1. La6Ge2AsS3 in C2/m: r2SCAN+rVV10 distance to the convex hull 17 meV per atom, crystal binding energy relative to isolated atoms 5.70 eV per atom, D(EF) 0.22 per eV per atom, Sommerfeld constant without mass enhancement 6.1 mJ/(mol K²), mass density 5.69 g/cm3
2. MoO2 (molybdenum(IV) oxide) in No. 205, on the lattice of RuO2: PBEsol+DMFT γ 36.99 mJ/(mol K²)
3. HfTi4Nb in No. 11: r2SCAN meta-GGA distance to the convex hull 82 meV per atom, crystal binding energy relative to isolated atoms 5.18 eV per atom, D(EF) 1.23 per eV per atom, Sommerfeld constant without mass enhancement 17.40 mJ/(mol K²), mass density 6.92 g/cm3, E_form (SOC) 0.070 eV per atom
4. Ge2SbS3 in No. 11: r2SCAN+rVV10 heat capacity at constant volume (50 K) 48.6 J/(mol K), heat capacity at constant volume (100 K) 91.8 J/(mol K), heat capacity at constant volume (200 K) 127.8 J/(mol K), heat capacity at constant volume (298 K) 138.6 J/(mol K), heat capacity at constant volume (600 K) 147.0 J/(mol K), heat capacity at constant volume (1000 K) 148.8 J/(mol K)
5. BiWO4 in Cmcm: r2SCAN+U distance to the convex hull 41 meV per atom, D(EF) 0.08 per eV per atom, Sommerfeld constant without mass enhancement 1.14 mJ/(mol K²), mass density 9.20 g/cm3, DOS(EF) (with SOC) 0.10 per eV per atom
6. BaZrAs in No. 129: r2SCAN+rVV10 distance to the convex hull 117 meV per atom, crystal binding energy relative to isolated atoms 4.77 eV per atom, D(EF) 0.42 per eV per atom, Sommerfeld constant without mass enhancement 2.97 mJ/(mol K²), mass density 5.16 g/cm3
7. Ti2FeCoSb2 (110) in No. 122, 8.3 Å film: PBEsol+DMFT γ 37.050 mJ/(mol K²)
8. CuGa2 alloyed with Ni at 1 of 7 Cu positions and Sb at 3 of 14 Ga positions: r2SCAN meta-GGA (remark: it fails the test of stability) volume change on formation from the elements -7.80 %, formation energy relative to the pure elements -0.0181 eV/atom, reaction energy for formation from competing phases 0.16 eV/atom
9. LaMg6In6 in No. 71: r2SCAN meta-GGA distance to the convex hull 16 meV per atom, crystal binding energy relative to isolated atoms 2.46 eV per atom, D(EF) 0.32 per eV per atom, Sommerfeld constant without mass enhancement 9.9 mJ/(mol K²), mass density 5.16 g/cm3
10. CuSiAsS in No. 160: r2SCAN meta-GGA lowest zone-center optical phonon frequency (negative if imaginary) 69.90 cm^-1, orientation-averaged linear thermal expansion coefficient αL(300 K) 8.226 10⁻⁶/K, linear thermal expansivity normal to the c-axis at room temperature 7.119 10⁻⁶/K, CTE ∥ c at room temperature 10.44 10⁻⁶/K, Grüneisen parameter at room temperature 1.097, CP(T = 300 K) 88.44 J/(mol K)
11. Ag5Al3 in No. 42: r2SCAN meta-GGA distance to the convex hull 34 meV per atom, crystal binding energy relative to isolated atoms 3.16 eV per atom, D(EF) 0.32 per eV per atom, Sommerfeld constant without mass enhancement 6.08 mJ/(mol K²), mass density 7.78 g/cm3
12. MoAu3 in No. 59: PBEsol+DMFT γ 25.452 mJ/(mol K²)
13. Sr2Rh4IrSn3 in No. 115: r2SCAN meta-GGA distance to the convex hull 67 meV per atom, crystal binding energy relative to isolated atoms 4.75 eV per atom, D(EF) 0.61 per eV per atom, Sommerfeld constant without mass enhancement 14.3 mJ/(mol K²), mass density 8.86 g/cm3, E_form (SOC) -0.522 eV per atom
14. ZnCr2Se2S2 in F-43m: r2SCAN meta-GGA phonon entropy at 50 K 14.0 J/(mol K), phonon entropy at 100 K 54.6 J/(mol K), phonon entropy at 200 K 135.8 J/(mol K), phonon entropy at 298 K 196.0 J/(mol K), phonon entropy at 600 K 311.5 J/(mol K), phonon entropy at 1000 K 399.7 J/(mol K)
15. Si0.74H0.26 glass (1.986 g/cc): r2SCAN+rVV10 (remark: a learned potential made the glass) phonon entropy at room temperature 2.07 k_B per atom, zero-point vibrational energy 97.1 meV per atom
16. CaN2 (calcium pernitride) in No. 139: r2SCAN meta-GGA distance to the convex hull 0.0 meV per atom, crystal binding energy relative to isolated atoms 4.53 eV per atom, D(EF) 0.09 per eV per atom, Sommerfeld constant without mass enhancement 0.63 mJ/(mol K²), mass density 2.92 g/cm3